At the r²SCAN+rVV10 level, La4AuTe2Se (P2/m) shows a C46 of 14.1 GPa. According to r2SCAN, CuAuS4 (P2/c) has a C11 of 121 GPa, a C12 of 41.0 GPa, a C13 of 40.1 GPa, a C22 of 47.0 GPa, a C23 of 40.3 GPa and a C33 of 140 GPa. At the r²SCAN+U level, ferrobustamite (Ca5FeSi6O18) shows a C44 of 33.3 GPa, a C55 of 46.7 GPa, a C66 of 62.7 GPa, a C14 of 1.4 GPa, a C15 of -4.9 GPa and a C16 of -0.5 GPa. According to r²SCAN+rVV10, C32H24Br4N8O10Zn (P-1) has a C11 of 49.9 GPa, a C12 of 11.1 GPa, a C13 of 17.9 GPa, a C22 of 28.9 GPa, a C23 of 18.2 GPa and a C33 of 35.8 GPa. According to r2SCAN, Hf2TiNi2Rh2As4 (Pm, no. 6) has a C46 of 2.6 GPa. At the r²SCAN+rVV10 level, WP4O13 (P-1, no. 2) shows a C44 of 12.6 GPa, a C55 of 14.8 GPa, a C66 of 60.1 GPa, a C14 of 1.4 GPa, a C15 of -1.4 GPa and a C16 of -18.5 GPa. According to r²SCAN+U+rVV10, VF4 (Cmmm) has a C11 of 23.8 GPa, a C12 of 16.8 GPa, a C13 of 9.9 GPa, a C22 of 19.6 GPa, a C23 of 15.5 GPa and a C33 of 207 GPa. According to r2SCAN, Zr4IrPd3 (Pm, no. 6) has a C46 of -0.9 GPa.